Calculations on 2H delafossite silver aluminate with PET-OMat-S+D3(BJ) (machine-learned potential) yield a volume of the conventional unit cell (8 atoms) of 88.42 Å³.

With PET-OMat-S (machine-learned potential), we obtain for monoclinic tricobalt tetraselenide a volume of the conventional unit cell of 226.0 Å³ and a number of formula units Z of 2.

With GFN1-xTB (tight binding), we obtain for GaAl4As5 (I-4m2) a volume of the conventional unit cell of 442.7 Å³ and a number of atoms in the cell of 20.

Calculations on Ir3Co (I4/mmm) with MACE-MPA-0 (machine-learned potential) yield a volume of the conventional unit cell (Z = 2) of 109.3 Å³ and a volume per atom of 13.67 Å³.

Calculations on LiFeBr4 (I-4) with SevenNet-0 (machine-learned potential) yield a volume of the conventional unit cell of 423.3 Å³ and a number of formula units Z of 2.

With AM05, we obtain for BaLa2Ag (P4mm) a volume of the conventional unit cell (4 atoms) of 138.3 Å³.

Calculations on K2SiH6 (Fm-3m) with MACE-MPA-0 (machine-learned potential) yield a volume of the conventional unit cell of 481.9 Å³ and a number of formula units Z of 4.

Calculations on Co2Ni3Al5 (C2/m) with MACE-MPA-0 (machine-learned potential) yield a volume of the conventional unit cell of 237.2 Å³ and a number of atoms in the cell of 20.

Calculations on RbTaTe3 (P63/mmc) with HSEsol yield a volume of the conventional unit cell of 352.1 Å³ and a number of formula units Z of 2.

With r²SCAN, we obtain for PtNi5 (P-6m2) a volume of the conventional unit cell (Z = 1) of 70.08 Å³.

Calculations on CoNi3Al3Si (R3) with r²SCAN yield a volume of the conventional unit cell (hexagonal axes) of 278.9 Å³ and a number of atoms in the cell of 24.

With r²SCAN, we obtain for Al2SiO5 (Cmc21) a volume of the conventional unit cell (Z = 4) of 414.7 Å³.

With SevenNet-0 (machine-learned potential), we obtain for CdMg4O5 (I4/mmm) a volume of the conventional unit cell of 213.7 Å³ and a number of atoms in the cell of 20.

With r²SCAN, we obtain for SrNiS3 (P63/mmc) a volume of the conventional unit cell of 203.1 Å³ and a number of atoms in the cell of 10.

Calculations on SrAlGeH (P3m1) with PBEsol yield a volume of the conventional unit cell (Z = 1) of 74.90 Å³.

With optB86b-vdW, we obtain for pilsenite (Bi4Te3) (R-3m) a volume of the conventional unit cell (hexagonal axes) of 723.5 Å³ and a number of formula units Z of 3.